At the r2SCAN meta-GGA level, Ti6In2O in Fm-3m shows a shortest Ti–O distance of 2.16 Å and a shortest Ti–In distance of 2.95 Å.

At the r2SCAN meta-GGA level, a neutral Ta vacancy (site 2 of 5) in HfTa7C8 in P2/m (32-atom cell) shows an average nearest-neighbor outward relaxation at the defect site of 0.055 Å and a maximum host-atom displacement Δr$_{max}$ of 0.079 Å.

At the r2SCAN meta-GGA level, Sr2ScAlO5 in Cmc21 (at 300 K) shows a frequency at 50% cumulative lattice thermal conductivity of 73 cm-1 and a frequency at 90% cumulative lattice thermal conductivity of 266 cm-1.

According to r²SCAN+U+rVV10, CrTlCs$_{2}$Br$_{6}$ in Fm-3m has a Cs-site V$_{zz}$ of 0.00 ×10²¹ V/m², a Tl-site V$_{zz}$ of -0.177 ×10²¹ V/m², a η$_{Q}$(Tl) of 0.00, a Cr-site V$_{zz}$ of 0.018 ×10²¹ V/m², a η$_{Q}$(Cr) of 0.00 and an abs(C$_{Q}$) for Cr of 0.067 MHz.

As measured, Bi2O3 (phase not stated) has a band gap of 2.8 eV (300 K, direct). At the HSE06 hybrid DFT level, Bi$_{2}$O$_{3}$ in I-43m shows a theoretical electronic band gap of 0.83 eV.

According to HSE06 hybrid DFT, MoTlCl$_{6}$ in R-3m has a theoretical electronic band gap of 1.04 eV.

At the r²SCAN+rVV10 level, cubic Ir(100) deposited on orthorhombic KNbO$_{3}$(100), fit 2 (remark: this method failed a lab check: work of separation) shows a work per unit area to separate the interface into two free surfaces of 0.600 J m⁻².

According to r2SCAN meta-GGA, GaFeMg in P4/nmm has a volume of 16.0 Å³/atom.

According to r2SCAN meta-GGA, Ru$_{5}$MnV$_{6}$ in Immm has an average Bader volume per V atom of 9.6 Å³, an average Bader volume per Mn atom of 13.2 Å³ and an average Bader volume per Ru atom of 17.8 Å³.

At the r2SCAN meta-GGA level, Dy$_{2}$SrS$_{4}$ in Pnma shows an electron effective mass for density of states calculations of 0.60 m_e, a CB effective density of states at 300 K of 1.2e+19 cm⁻³, a splitting between the lowest and second-lowest conduction bands of 0.27 eV, an effective mass of holes of 0.98 m_e, a m$_{dh}$* of 1.4 m_e and an effective density of states for holes at T = 300 K of 4.2e+19 cm⁻³.

According to r2SCAN meta-GGA, La2NiRh in Fm-3m has a 400–700 nm absorption cross section per volume of a sphere in water in the small-particle limit of 15 μm²/μm³ and a 700–1350 nm absorption cross section per volume of a sphere in water in the small-particle limit of 5.2 μm²/μm³.

At the r2SCAN meta-GGA level, RhCo$_{2}$ in C2/m shows a magnetic moment at the Rh site of 0.90 Bohr magnetons.